Simulation summary

We ran r²SCAN on tetragonal V3WMo4 (P4/mmm, tetragonal) and found that its elastic constant C11 is 373 GPa, its elastic constant C12 is 224 GPa, its elastic constant C13 is 160 GPa, its elastic constant C33 is 445 GPa, its elastic constant C44 is 72.1 GPa and its elastic constant C66 is 142 GPa.
We ran r²SCAN on monoclinic Na4Ti5O12 (C2/m, monoclinic) and found that its elastic constant C11 is 161 GPa, its elastic constant C12 is 60.1 GPa, its elastic constant C13 is 49.4 GPa, its elastic constant C22 is 323 GPa, its elastic constant C23 is 37.3 GPa and its elastic constant C33 is 118 GPa.
We ran r²SCAN on CaRhGa (P4/nmm) and found that its elastic constant C11 is 125 GPa, its elastic constant C12 is 47.9 GPa, its elastic constant C13 is 32.9 GPa, its elastic constant C33 is 76.8 GPa, its elastic constant C44 is 29.8 GPa and its elastic constant C66 is 58.9 GPa.
We ran r2SCAN+rVV10 on triclinic C18H26CuN4O4 (P-1, triclinic) and found that its elastic constant C45 is -1.5 GPa, its elastic constant C46 is -4.2 GPa and its elastic constant C56 is 4.3 GPa.
We ran r²SCAN on NaLa2IrO6 (P21/c) and found that its elastic constant C11 is 170 GPa, its elastic constant C12 is 95.5 GPa, its elastic constant C13 is 79.4 GPa, its elastic constant C22 is 151 GPa, its elastic constant C23 is 76.3 GPa and its elastic constant C33 is 210 GPa.
When Cs2PtH4 (P42/mnm) is calculated with r²SCAN, the elastic constant C11 is 23.7 GPa, the elastic constant C12 is 10.6 GPa, the elastic constant C13 is 9.3 GPa, the elastic constant C33 is 18.5 GPa, the elastic constant C44 is 4.0 GPa and the elastic constant C66 is 5.9 GPa.
When orthorhombic Pb(SCN)Cl (Pnma, orthorhombic) is calculated with r²SCAN, the elastic constant C11 is 72.7 GPa, the elastic constant C12 is 25.9 GPa, the elastic constant C13 is 20.2 GPa, the elastic constant C22 is 47.4 GPa, the elastic constant C23 is 22.4 GPa and the elastic constant C33 is 36.4 GPa.
We ran r²SCAN on tetragonal HfTaV2Ge2 (P4mm, tetragonal) and found that its elastic constant C11 is 218 GPa, its elastic constant C12 is 190 GPa, its elastic constant C13 is 90.9 GPa, its elastic constant C33 is 342 GPa, its elastic constant C44 is 87.6 GPa and its elastic constant C66 is 172 GPa.
When monoclinic Y2PtZn (P21/m, monoclinic) is calculated with r²SCAN, the elastic constant C11 is 114 GPa, the elastic constant C12 is 74.0 GPa, the elastic constant C13 is 68.7 GPa, the elastic constant C22 is 122 GPa, the elastic constant C23 is 68.4 GPa and the elastic constant C33 is 89.0 GPa.
We ran r²SCAN on Mn2Ru3Al (Cmmm) and found that its elastic constant C44 is 155 GPa, its elastic constant C55 is 158 GPa and its elastic constant C66 is 77.0 GPa.
When tetragonal YVO4 (P4/nbm, tetragonal) is calculated with r²SCAN, the elastic constant C11 is 218 GPa, the elastic constant C12 is 99.2 GPa, the elastic constant C13 is 117 GPa, the elastic constant C33 is 290 GPa, the elastic constant C44 is 66.1 GPa and the elastic constant C66 is 57.4 GPa.
We ran r²SCAN on ThCr2Si2-type PrNi2As2 (I4/mmm, tetragonal) and found that its elastic constant C11 is 217 GPa, its elastic constant C12 is 60.0 GPa, its elastic constant C13 is 85.0 GPa, its elastic constant C33 is 129 GPa, its elastic constant C44 is 65.7 GPa and its elastic constant C66 is 45.3 GPa.